Simulation summary

formula; space group; theory; formation enthalpy [eV/atom]
BaSrPd2Al4; Amm2; BEEF-vdW; -0.6